Calculated properties

trigonal SrPtSbO<sub>6</sub> (space group P312), for T = 300 K by r²SCAN (remark: metallic, and in good metals electrons carry most of the heat; the lattice part leaves out scattering by electrons, so may be too high) => lattice component of thermal conductivity (κ<sub>l</sub>) 5.5 W/mK, lattice thermal conductivity κ<sub>l</sub> in the absence of isotopic disorder 5.5 W/mK, lattice thermal conductivity of a polycrystal with 100 nm grains 3.8 W/mK, lattice heat diffusivity 2.5 mm²/s, C<sub>V</sub> per unit volume 2.21 MJ/(m³ K), specific-heat-weighted anharmonic phonon linewidth in percent of frequency 1.4
Rb4Cu6O5 (space group P63/m) by r²SCAN+U => formation enthalpy -0.99 eV atom⁻¹
monoclinic Mg<sub>2</sub>Hg<sub>4</sub>S<sub>3</sub>Se<sub>3</sub> (space group P2/m) by HSEsol => calculated electronic band gap 0.00 eV
monoclinic Tl<sub>3</sub>BSe<sub>3</sub> (space group P2<sub>1</sub>/m), positive charge carriers (holes) by r²SCAN + spin-orbit coupling (remark: The undoped crystal's own electrons and holes change the coefficient by 10 μV/K or more up to 10¹⁸ per cm³ at 900 K, and the second set's often at heavier doping and lower temperature too. Those values hang on the gap, and on giving electrons and holes the same relaxation time. r2SCAN usually makes a gap too narrow. HSE06 gives these bands a gap of 1.10 eV) => Seebeck coefficient at 600 K and a carrier concentration of 1e+18 cm⁻³ 570 uV/K, Seebeck coefficient at 600 K and a carrier concentration of 1e+19 cm⁻³ 373 uV/K, Seebeck coefficient at 600 K and a carrier concentration of 1e+20 cm⁻³ 187 uV/K, Seebeck coefficient at 600 K and a carrier concentration of 1e+21 cm⁻³ 69 uV/K